monoclinic Cu2MgF8 (No. 14) was studied in r2SCAN meta-GGA, where its main component Vzz of the EFG tensor at Cu equals -26.1 ×10²¹ V/m², its (Vxx − Vyy)/Vzz at the Cu site equals 0.04, its Cu quadrupolar coupling constant CQ (absolute value) equals 139 MHz, its highest ν_NQR(Cu) equals 69.4 MHz, its main component Vzz of the EFG tensor at Mg equals -0.63 ×10²¹ V/m² and its (Vxx − Vyy)/Vzz at the Mg site equals 0.05.

C10H22Br2N2 (C2/c) was studied in r2SCAN+rVV10, where its Br quadrupolar coupling constant CQ (absolute value) equals 71.7 MHz and its highest ν_NQR(Br) equals 36.1 MHz.

A (0 0 1) slab of orthorhombic TaNb11 (No. 71) (outermost layer 4 Nb, subsurface TaNb3) was studied in r2SCAN meta-GGA, where its Δz of surface Nb (positive away from the slab center) equals -0.18 Å.

tetragonal Ti2AuSi2 (No. 127) was studied in r2SCAN meta-GGA, where its product of resistivity and electron mean free path along the least favourable axis equals 24.3 ×10⁻¹⁶ Ω m².

triclinic RhV3S6 (No. 2) was studied in r2SCAN meta-GGA, where its 11 component of the elastic stiffness tensor in Voigt notation equals 146 GPa, its 12 component of the elastic stiffness tensor in Voigt notation equals 35.3 GPa, its 13 component of the elastic stiffness tensor in Voigt notation equals 55.9 GPa, its 22 component of the elastic stiffness tensor in Voigt notation equals 136 GPa, its 23 component of the elastic stiffness tensor in Voigt notation equals 55.9 GPa and its 33 component of the elastic stiffness tensor in Voigt notation equals 160 GPa.

Within r2SCAN meta-GGA, orthorhombic CaNi5Cu7 (No. 44) is found to have a 44 component of the elastic stiffness tensor in Voigt notation of 37.6 GPa, a 55 component of the elastic stiffness tensor in Voigt notation of 53.6 GPa and a 66 component of the elastic stiffness tensor in Voigt notation of 56.2 GPa.

Within MACE-MPA-0 (machine-learned potential), Li2HAsS4 (P1) is found to have a bulk modulus B0 of 17 GPa.

triclinic Lu3Y5O12 (No. 1) was studied in r2SCAN shifted to the HSE06 gap, where its direct optical absorption onset E_onset at 1 μm⁻¹ equals 5.65 eV, its theoretical absorption threshold measured from the band-gap energy equals 0.09 eV, its direct optical absorption onset E_onset at 10 μm⁻¹ equals 6.52 eV, its absorption coefficient at 589 nm from direct transitions equals 0.00 per μm and its theoretical maximum power conversion efficiency of a 0.5 μm thick solar cell from direct absorption equals 0.0 %.